CeZn3 [Pnma] by r2SCAN → avg. Bader vol. (Ce) 21.8 Å³, avg. Bader vol. (Zn) 18.4 Å³
Rb2Pu2O7 [P2_1/c] by r2SCAN+U → avg. Bader vol. (Rb) 25.0 Å³, avg. Bader vol. (Pu) 14.6 Å³, avg. Bader vol. (O) 15.8 Å³
KSrPd4 [F-43m] by r2SCAN → avg. Bader vol. (K) 16.6 Å³, avg. Bader vol. (Sr) 18.0 Å³, avg. Bader vol. (Pd) 21.3 Å³
C7H8N2O4 [P-1] by r2SCAN+rVV10 → avg. Bader vol. (C) 9.0 Å³, avg. Bader vol. (H) 4.2 Å³, avg. Bader vol. (O) 17.2 Å³, avg. Bader vol. (N) 14.5 Å³